Calculated properties

## MnRuAs [#129]
r2SCAN results
volume of the unit cell: 95.34 Å³
number of atoms in the cell: 6

## Ba₂GeF₈ [#12]
PET-MAD-S 1.6 (machine-learned potential) results
volume of the unit cell (Z = 2): 379.5 Å³

## RbK₂(CO₃)F [#5]
r2SCAN results
volume of the unit cell: 541.4 Å³
number of atoms in the cell: 32
volume per atom: 16.92 Å³

## Co₃PtNi₄ [#123]
r2SCAN results
volume of the unit cell (Z = 1): 90.87 Å³

## La3Ga2Si4 [C2/m]
r2SCAN results
volume of the unit cell (18 atoms): 402.1 Å³
volume per atom: 22.34 Å³

## YScN₂ [#123]
PET-OMat-S+D3(BJ) (machine-learned potential) results
volume of the unit cell (4 atoms): 51.60 Å³

## zirconium germanate (ZrGeO₄) [#14]
MACE-MPA-0 (machine-learned potential) results
volume of the unit cell (Z = 2): 137.2 Å³
volume per atom: 11.44 Å³

## CoPaO₄ [#125]
r2SCAN+U results
volume of the unit cell (Z = 2): 141.4 Å³

## BaNb₄O₁₁ [#182]
r2SCAN results
volume of the unit cell: 433.0 Å³
number of formula units Z: 2
volume per atom: 13.53 Å³

## NaBa₂IrO₆ [#225]
r2SCAN results
volume of the unit cell (Z = 4): 567.2 Å³

## h-TiAl₂
MACE-MPA-0 (machine-learned potential) results
volume of the unit cell (Z = 4): 189.1 Å³

## Fe2Se3S [Pm]
r2SCAN+rVV10 results
volume of the unit cell: 93.30 Å³
number of atoms in the cell: 6
volume per atom: 15.55 Å³

## CdTi₂O₅ [#63]
HSE06 results
volume of the unit cell: 394.9 Å³
number of formula units Z: 4

## Zr₁₂TiIn₃ [#123]
r2SCAN results
volume of the unit cell: 356.0 Å³
number of formula units Z: 1

## clinopyroxene CaFeGe₂O₆
r2SCAN+U results
volume of the unit cell (40 atoms): 486.8 Å³
volume per atom: 12.17 Å³

## fluorite titania [#225]
Buckingham (force field) results
volume of the unit cell: 111.0 Å³
number of formula units Z: 4
volume per atom: 9.252 Å³

## CeNdOsI [R3m]
r2SCAN+rVV10 results
volume of the unit cell (hexagonal axes, Z = 3): 348.6 Å³

## InGa₃AsSb₃ [#25]
PBEsol results
volume of the unit cell: 228.2 Å³
number of formula units Z: 1

## Hf3Zr3O10Se2 [Pc]
r2SCAN+rVV10 results
volume of the unit cell: 447.1 Å³
number of formula units Z: 2

## hafnium diarsenide (HfAs₂) [#62]
r2SCAN+rVV10 results
volume of the unit cell: 223.3 Å³
number of atoms in the cell: 12
volume per atom: 18.61 Å³

## Cs4PbCl6 [R-3c]
PET-MAD-S 1.6+D3(BJ) (machine-learned potential) results
volume of the unit cell (hexagonal axes, Z = 6): 2459 Å³
volume per atom: 37.26 Å³

## C₅H₈O₃S₂ [#14]
HSE06+D3 results
volume of the unit cell: 801.5 Å³
number of formula units Z: 4

## LiCa₂Co₃O₆ [#69]
PBE+U results
volume of the unit cell (96 atoms): 1110 Å³
volume per atom: 11.56 Å³

## Al [P4132]
CHGNet 0.3.0 (machine-learned potential) results
volume of the unit cell (20 atoms): 346.4 Å³
volume per atom: 17.32 Å³

## Rb₃Ag₃Sb₂ [#166]
PBEsol results
volume of the unit cell (hexagonal axes, Z = 3): 779.2 Å³
volume per atom: 32.46 Å³

## MgCdZnSe₃ [#186]
PBEsol+U results
volume of the unit cell (12 atoms): 304.8 Å³
volume per atom: 25.40 Å³

## barium bismuthate (BaBiO₃) [#6]
r2SCAN results
volume of the unit cell (Z = 6): 498.3 Å³

## TiSeF₈ [#82]
r2SCAN+rVV10 results
volume of the unit cell: 1215 Å³
number of atoms in the cell: 80

## ordered CsK₀.₅Rb₀.₅S [#115]
MACE-MPA-0 (machine-learned potential) results
volume of the unit cell (6 atoms): 253.9 Å³

## CdHgZn6Te7Se [Cm]
Stillinger-Weber (force field) results
volume of the unit cell: 922.9 Å³
number of formula units Z: 2
volume per atom: 28.84 Å³

## ordered BiOI₀.₅Cl₀.₅ [#51]
r2SCAN+rVV10 results
volume of the unit cell: 275.3 Å³
number of atoms in the cell: 12

## LiGeSbTe₃ [#156]
r2SCAN+rVV10 results
volume of the unit cell: 166.7 Å³
number of atoms in the cell: 6